r2SCAN+rVV10 run on Rb2LiInAs2 in Ibam finished: CBM effective mass = 0.17 mₑ
r2SCAN+rVV10 run on Cl6HgTl2Zr in R3 finished: CBM effective mass = 6.20 mₑ
PBEsol run on Br7ClSr4 in Pm finished: CBM effective mass = 0.33 mₑ
r2SCAN+D3(BJ) run on S4TeZn5 in I-4m2 finished: CBM effective mass = 0.19 mₑ
HSE06+D3(BJ) run on C5H4N2O3S2 in P-1, (001) biaxial strain, ε = -2.4% finished: CBM effective mass = 2.24 mₑ
r2SCAN run on Cu2MgSe2 in R-3m finished: CBM effective mass = 0.11 mₑ
r2SCAN+rVV10 run on NpSe4SrTl2 in P2/m finished: CBM effective mass = 3.50 mₑ
r2SCAN+U run on trirutile cobalt antimonate finished: CBM effective mass = 0.29 mₑ
PBEsol run on BrCl5InLiNa2 in P1 finished: CBM effective mass = 0.75 mₑ
r2SCAN+U+rVV10 run on Cl5CoKPb in C2/c finished: CBM effective mass = 18.00 mₑ
r2SCAN run on Al2GaInSb4 in P-4m2 finished: CBM effective mass = 0.13 mₑ
optPBE-vdW run on AlKSe2 in I4/mcm finished: CBM effective mass = 0.23 mₑ